Ca2Pd4InGe3 (P-4m2) by DFT (r2SCAN) → volume-normalized absorption cross section of a small nanosphere in water (400–700 nm) 35 μm²/μm³, volume-normalized absorption cross section of a small nanosphere in water (700–1350 nm) 4.9 μm²/μm³
MgHf2Zr6 (P-6m2) by DFT (r2SCAN) → volume-normalized absorption cross section of a small nanosphere in water (400–700 nm) 14 μm²/μm³, volume-normalized absorption cross section of a small nanosphere in water (700–1350 nm) 4.1 μm²/μm³
Sr2ZnPtO6 (I4/m) by DFT (r2SCAN) → volume-normalized absorption cross section of a small nanosphere in water (400–700 nm) 8.0 μm²/μm³, volume-normalized absorption cross section of a small nanosphere in water (700–1350 nm) 12 μm²/μm³
Mn6FeCo (P4/mmm) by DFT (r2SCAN) → volume-normalized absorption cross section of a small nanosphere in water (400–700 nm) 11 μm²/μm³, volume-normalized absorption cross section of a small nanosphere in water (700–1350 nm) 3.4 μm²/μm³
Y4Al2O (I4/mmm) by DFT (r2SCAN) → volume-normalized absorption cross section of a small nanosphere in water (400–700 nm) 24 μm²/μm³, volume-normalized absorption cross section of a small nanosphere in water (700–1350 nm) 6.0 μm²/μm³
WRuRhPt (Pmmm) by DFT (r2SCAN) → volume-normalized absorption cross section of a small nanosphere in water (400–700 nm) 6.7 μm²/μm³, volume-normalized absorption cross section of a small nanosphere in water (700–1350 nm) 2.5 μm²/μm³
MgPd2Al (Fm-3m) by DFT (r2SCAN) → volume-normalized absorption cross section of a small nanosphere in water (400–700 nm) 40 μm²/μm³, volume-normalized absorption cross section of a small nanosphere in water (700–1350 nm) 1.2 μm²/μm³
Ba2PdZn4Si3 (P-4m2) by DFT (r2SCAN) → volume-normalized absorption cross section of a small nanosphere in water (400–700 nm) 12 μm²/μm³, volume-normalized absorption cross section of a small nanosphere in water (700–1350 nm) 6.2 μm²/μm³
NiZn2 (Cmcm) by DFT (r2SCAN) → volume-normalized absorption cross section of a small nanosphere in water (400–700 nm) 17 μm²/μm³, volume-normalized absorption cross section of a small nanosphere in water (700–1350 nm) 5.2 μm²/μm³
LaMg2Sn2 (P4/mmm) by DFT (r2SCAN) → volume-normalized absorption cross section of a small nanosphere in water (400–700 nm) 16 μm²/μm³, volume-normalized absorption cross section of a small nanosphere in water (700–1350 nm) 5.4 μm²/μm³
NiRh5Zn4 (P4/mmm) by DFT (r2SCAN) → volume-normalized absorption cross section of a small nanosphere in water (400–700 nm) 17 μm²/μm³, volume-normalized absorption cross section of a small nanosphere in water (700–1350 nm) 5.2 μm²/μm³
La3SnTe2 (Immm) by r2SCAN+rVV10 → volume-normalized absorption cross section of a small nanosphere in water (400–700 nm) 16 μm²/μm³, volume-normalized absorption cross section of a small nanosphere in water (700–1350 nm) 7.0 μm²/μm³
ScCr2Al4 (I4/mmm) by DFT (r2SCAN) → volume-normalized absorption cross section of a small nanosphere in water (400–700 nm) 11 μm²/μm³, volume-normalized absorption cross section of a small nanosphere in water (700–1350 nm) 4.2 μm²/μm³
Y2Hf2Sn2N (I4/mmm) by DFT (r2SCAN) → volume-normalized absorption cross section of a small nanosphere in water (400–700 nm) 18 μm²/μm³, volume-normalized absorption cross section of a small nanosphere in water (700–1350 nm) 6.6 μm²/μm³
Sc4Ni7Ge6 (Im-3m) by DFT (r2SCAN) → volume-normalized absorption cross section of a small nanosphere in water (400–700 nm) 17 μm²/μm³, volume-normalized absorption cross section of a small nanosphere in water (700–1350 nm) 4.9 μm²/μm³
Ca4PdCu3 (Pmm2) by DFT (r2SCAN) → volume-normalized absorption cross section of a small nanosphere in water (400–700 nm) 34 μm²/μm³, volume-normalized absorption cross section of a small nanosphere in water (700–1350 nm) 7.0 μm²/μm³